DFT results

r2SCAN+SOC run on TlK₂Cl₃ in Immm finished: volume of the unit cell = 381.8 Å³, number of atoms in the cell = 12
r2SCAN+U run on CuMn2AlO6 in C2/m finished: cell volume V = 237.2 Å³, number of formula units Z = 2, volume per atom = 11.86 Å³
DFT (PBEsol) run on Pb₂SrBr₅Cl in Cm finished: unit-cell volume (Z = 2) = 603.4 Å³
DFT (r2SCAN) run on YCs₂F₅ in P4/mmm finished: unit-cell volume = 202.0 Å³, number of atoms in the cell = 8
DFT (r2SCAN) run on Pt₅TiMg₄ in P4/mmm finished: volume of the unit cell (10 atoms) = 155.5 Å³
r2SCAN+U run on AgMnF3 in Imma finished: conventional cell volume = 270.6 Å³, number of atoms in the cell = 20
PBE+D3(BJ) run on SnTaS₃Se in Pm finished: cell volume (Z = 1) = 133.9 Å³
DFT (r2SCAN) run on PbCdSe2 in R-3m finished: volume of the conventional unit cell (hexagonal axes) = 313.3 Å³, number of formula units Z = 3